Ra<sub>2</sub>ScBiO<sub>6</sub> (space group Fm-3m, #225) by DFT (PBEsol) -> volume of the conventional unit cell 600.1 Å³, number of atoms in the cell 40